Calculated properties

formula & space group & case & theory & remark & result \\
\hline
Ce2 Ni12 P7 & P-6 & - & r²SCAN & - & mean atomic volume 12.5 A^3/atom \\
Ge1 Ir3 Sr2 & R-3m & - & r²SCAN & - & plasma energy 3.78 eV; RMS Fermi velocity 4.48 ×10⁵ m/s; product of resistivity and mean free path 16.7 ×10⁻¹⁶ Ω m²; min. plasma freq. 3.72 eV; ħω_p (max) 3.91 eV; figure of merit ρλ along the optimal transport axis 16.7 ×10⁻¹⁶ Ω m² \\
Ag5Zn8 & I-43m & - & r²SCAN & - & Ag 4d electron count per atom (filled states) 9.8; barycentre of the filled part of the Ag 4d band referenced to the Fermi energy -5.43 eV; Zn 3d electron count per atom (filled states) 10; barycentre of the filled part of the Zn 3d band referenced to the Fermi energy -7.72 eV \\
filled skutterudite EuPt₄Ge₁₂ & - & - & r²SCAN & - & theoretical density 9.23 g/cm³; ΔE vs. competing phases 24 meV per atom; cohesion energy 4.57 eV/atom; density of states at the Fermi level 0.54 per eV per atom \\
V2AlC on H-terminated diamond(001) & - & - & r2SCAN with HSE06 band edges & this method failed its lab check & electron Schottky barrier 4.87 eV; hole Schottky barrier 0.43 eV \\
Cs3CrO4 & C2 & - & HSE & - & calculated min. direct gap 2.44 eV \\
Se(10-10) (P3₁21) deposited on Xe(111) (Fm-3m) & - & - & r2SCAN+rVV10 with HSE06 band edges & - & VBM of Se relative to Xe 2.62 eV; CBM of Se relative to Xe -2.77 eV \\
Ag2 Cu1 Ge1 S4 & I-4 & (0 0 1)-oriented surface, Cu (out of AgCu) termination above 2 S & r²SCAN & - & WF 5.95 eV \\